Simulation summary

At the DFT (r2SCAN) level, trigonal Zr7N6Cl2 (P-3m1) shows a conventional cell volume of 210.4 Å³, a number of atoms in the cell of 15 and a volume per atom of 14.03 Å³.
At the HSE06+D3 level, rhombohedral ZnAlPSe (R3m) shows a unit cell volume (hexagonal axes) of 250.3 Å³ and a number of atoms in the cell of 12.
At the PET-MAD-S 1.6 (machine-learned potential) level, Ga2PAs (Pmn21) shows a unit cell volume (8 atoms) of 171.8 Å³ and a volume per atom of 21.47 Å³.
At the DFT (r2SCAN) level, tetragonal ThPtP (I41md) shows a unit cell volume of 246.2 Å³, a number of atoms in the cell of 12 and a volume per atom of 20.52 Å³.
According to DFT (r2SCAN), Li2Cd5 (P4/mbm) has a cell volume V (14 atoms) of 289.2 Å³.
At the r²SCAN+D4 level, triclinic Li2Ag4(CO3)3 (P1) shows a unit-cell volume (18 atoms) of 205.4 Å³.
At the DFT (PBE) level, rhombohedral PbBi2O4 (R-3m) shows a unit cell volume (hexagonal axes) of 433.6 Å³ and a number of formula units Z of 3.
According to r²SCAN+rVV10, TbErBr3 (Pbam) has a conventional cell volume (20 atoms) of 680.4 Å³.
At the Stillinger-Weber (force field) level, orthorhombic Cd4ZnTe5 (Imm2) shows a unit cell volume of 655.5 Å³, a number of formula units Z of 2 and a volume per atom of 32.78 Å³.
At the r²SCAN+rVV10 level, trigonal RbNaPH (P3m1) shows a volume of the conventional unit cell of 97.40 Å³ and a number of formula units Z of 1.
At the DFT (r2SCAN) level, In4NP3 (Pmm2) shows a unit cell volume (Z = 1) of 182.6 Å³.
According to DFT (PBEsol), zinc-blende HgTe (remark: doubtful) has a cell volume (8 atoms) of 276.2 Å³ and a volume per atom of 34.53 Å³.